Calculated properties

At the r2SCAN level, a small electron polaron in CaO6V2 (C2/m) shows a self-trapping energy EST of 0.58 eV, an energy level below the conduction band minimum of 1.39 eV, a distortion energy E_dist of 0.81 eV and a barrier height for site-to-site hopping of 0.16 eV.
According to r2SCAN, a self-trapped hole (STH) in ilmenite MgO3Sn has a self-trapping energy EST of 0.67 eV, an energy level above the valence band maximum of 1.81 eV and a distortion energy E_dist of 1.14 eV.
According to r2SCAN, a small electron polaron in ILaO9V2 (Pbcm) has a self-trapping energy EST of 0.63 eV, an energy level below the conduction band minimum of 1.41 eV, a distortion energy E_dist of 0.78 eV and a barrier height for site-to-site hopping of 0.14 eV.
According to r2SCAN+rVV10, a small electron polaron in anti-K2NiF4-type Ca4OSb2 (remark: no self-trapped carrier was found) has a self-trapping energy EST of 0.00 eV.
According to r2SCAN, a self-trapped electron in Mg2CdZnS4 (I-42m) (remark: no self-trapped carrier was found) has a self-trapping energy EST of 0.00 eV.
At the r2SCAN level, a small electron polaron in layered perovskite La2O7Ti2 (P21) shows a self-trapping energy EST of 0.32 eV, an energy level below the conduction band minimum of 1.01 eV, a distortion energy E_dist of 0.69 eV and a barrier height for site-to-site hopping of 0.15 eV.
According to r2SCAN, a self-trapped hole (STH) in Ba2MgMoO6 (Fm-3m) has a self-trapping energy EST of 0.47 eV, an energy level above the valence band maximum of 1.59 eV, a distortion energy E_dist of 1.12 eV and a barrier height for site-to-site hopping of 0.15 eV.
According to r2SCAN+rVV10, a self-trapped hole (STH) in O8SeTe3 (P-1) has a self-trapping energy EST of 0.55 eV, an energy level above the valence band maximum of 1.45 eV, a distortion energy E_dist of 0.90 eV and a barrier height for site-to-site hopping of 0.55 eV.
According to r2SCAN, a small electron polaron in P5Y (P21/m) (remark: no self-trapped carrier was found) has a self-trapping energy EST of 0.00 eV.
According to r2SCAN+rVV10, a self-trapped hole (STH) in ScSe3Y (C2/m) (remark: no self-trapped carrier was found) has a self-trapping energy EST of 0.00 eV.
According to r2SCAN, a small electron polaron in Bi4O11Ta2 (P-1) has a self-trapping energy EST of 0.51 eV, an energy level below the conduction band minimum of 1.62 eV and a distortion energy E_dist of 1.11 eV.
At the r2SCAN+rVV10 level, a self-trapped hole (STH) in ordered Sn0.5Ge0.5Te (R3m) (remark: no self-trapped carrier was found) shows a self-trapping energy EST of 0.00 eV.
At the r2SCAN+rVV10 level, a self-trapped hole in C9H21P (P-1) shows a self-trapping energy EST of 0.42 eV, an energy level above the valence band maximum of 1.07 eV and a distortion energy E_dist of 0.65 eV.
According to r2SCAN, a self-trapped hole (STH) in Al2C3N6 (R-3c) has a self-trapping energy EST of 0.24 eV, an energy level above the valence band maximum of 1.01 eV and a distortion energy E_dist of 0.77 eV.
According to r2SCAN, a self-trapped hole (STH) in Ga3O14SbSi2Sr3 (P321) has a self-trapping energy EST of 1.07 eV, an energy level above the valence band maximum of 2.54 eV, a distortion energy E_dist of 1.47 eV and a barrier height for site-to-site hopping of 0.48 eV.
At the r2SCAN+rVV10 level, a self-trapped hole (STH) in BaMg2Sb2 (P-3m1) (remark: no self-trapped carrier was found) shows a self-trapping energy EST of 0.00 eV.
At the r2SCAN level, a self-trapped hole in La4Si2O7Se3 (I41/amd) shows a self-trapping energy EST of 0.52 eV, an energy level above the valence band maximum of 1.26 eV and a distortion energy E_dist of 0.74 eV.
At the r2SCAN level, a small electron polaron in HfLi2O3 (C2/c) shows a self-trapping energy EST of 0.32 eV, an energy level below the conduction band minimum of 1.75 eV, a distortion energy E_dist of 1.43 eV and a barrier height for site-to-site hopping of 0.22 eV.
At the r2SCAN level, a self-trapped electron in CdPdF6 (R-3) shows a self-trapping energy EST of 0.93 eV, an energy level below the conduction band minimum of 1.92 eV, a distortion energy E_dist of 0.99 eV and a barrier height for site-to-site hopping of 0.35 eV.
At the r2SCAN level, a small electron polaron in Cd2MgS3 (Imm2) (remark: no self-trapped carrier was found) shows a self-trapping energy EST of 0.00 eV.
According to r2SCAN+rVV10, a self-trapped hole (STH) in Al2BiSb (I-42d) (remark: no self-trapped carrier was found) has a self-trapping energy EST of 0.00 eV.
At the r2SCAN level, a self-trapped electron in Ba(AsF6)F (P-1) shows a self-trapping energy EST of 2.05 eV, an energy level below the conduction band minimum of 4.42 eV, a distortion energy E_dist of 2.37 eV and a barrier height for site-to-site hopping of 0.99 eV.
According to r2SCAN, a small electron polaron in chalcopyrite As2GeZn (I-42d) (remark: no self-trapped carrier was found) has a self-trapping energy EST of 0.00 eV.
According to r2SCAN, a small electron polaron in As3Mg2PSi2 (C2) (remark: no self-trapped carrier was found) has a self-trapping energy EST of 0.00 eV.
At the r2SCAN level, a small electron polaron in Hf3O12SnSr4 (P-1) shows a self-trapping energy EST of 0.69 eV, an energy level below the conduction band minimum of 2.14 eV, a distortion energy E_dist of 1.45 eV and a barrier height for site-to-site hopping of 0.54 eV.
At the r2SCAN+rVV10 level, a small electron polaron in AsS2Sb2 (C2/m) (remark: no self-trapped carrier was found) shows a self-trapping energy EST of 0.00 eV.
According to r2SCAN+rVV10, a self-trapped hole in KCuS (Pnma) (remark: no self-trapped carrier was found) has a self-trapping energy EST of 0.00 eV.
According to r2SCAN+rVV10, a self-trapped electron in Zn2SnSe4 (I-4) (remark: no self-trapped carrier was found) has a self-trapping energy EST of 0.00 eV.
According to r2SCAN, a small electron polaron in orthorhombic LaO3Rh (remark: no self-trapped carrier was found) has a self-trapping energy EST of 0.00 eV.
According to r2SCAN, a self-trapped hole in Bi2Te2O5(TeO3)2 (P21/c) has a self-trapping energy EST of 0.53 eV, an energy level above the valence band maximum of 1.55 eV, a distortion energy E_dist of 1.02 eV and a barrier height for site-to-site hopping of 0.21 eV.
According to r2SCAN+rVV10, a small electron polaron in As4Ga4HgSe (R3m) (remark: no self-trapped carrier was found) has a self-trapping energy EST of 0.00 eV.
According to r2SCAN, a small electron polaron in MgS3Zn2 (Imm2) (remark: no self-trapped carrier was found) has a self-trapping energy EST of 0.00 eV.